Formula, Symmetry, Method, Result
CsKZnPb, Ama2, DFT-PBEsol, unit-cell volume 633.9 Å³; number of formula units Z 4; volume per atom 39.62 Å³
rock-salt InP, Fm-3m, HISS, unit cell volume (Z = 4) 161.9 Å³
In6N2P3As, Cm, PET-OMat-S (machine-learned potential), cell volume V (24 atoms) 551.4 Å³; volume per atom 22.98 Å³
Tm2Ni2In, Cmmm, DFT-r2SCAN, conventional cell volume (10 atoms) 193.6 Å³